Calculated properties

PdV2O6 (palladium vanadium oxide) (space group C2/c); DFT-r2SCAN; me*: 2.60 m₀
MgZrN2 (magnesium zirconium nitride) (space group P3m1); DFT-PBEsol (remark: doubtful); me*: 0.82 m₀
CaNi2(AsO4)2 (space group R-3); r2SCAN+U; me*: 0.41 m₀
Br4 Cs2 I1 Tl3 (space group Cm); DFT-PBEsol; me*: 0.77 m₀
Bi2 Ge1 Se4 (space group R-3m); rVV10; me*: 0.14 m₀
Cu2SiTe3 (space group Fdd2); r2SCAN+rVV10; me*: 0.37 m₀
K1 O2 Sb1 (space group C2/c); DFT-r2SCAN; me*: 0.65 m₀
Al5 C3 N1 (space group P6_3mc); DFT-r2SCAN; me*: 0.37 m₀